DFT results

Zr5Sb3 (P63/mcm); DFT-r2SCAN; magnetization M 0.17 μB per atom
PtCr3N (P-4m2); DFT-r2SCAN; maximum local magnetic moment 2.47 μB; saturation magnetization 0.00 T; abs((N_↑ − N_↓)/(N_↑ + N_↓)) at EF 0.0 %; energy of the lowest non-ferromagnetic order relative to the ferromagnetic state -366 meV per magnetic atom
Tl3OI (Pnma); DFT-HSE06; calculated lowest direct bandgap 1.05 eV
NiSi (Pmmn); r2SCAN+rVV10; mass density 6.42 g/cm3; energy relative to competing phases 56 meV/atom; cohesive energy of the solid 5.30 eV atom⁻¹; DOS at EF 0.25 per eV per atom; vs lab value: NiSi (B31 (MnP type), Pnma): density 5.86 g/cm³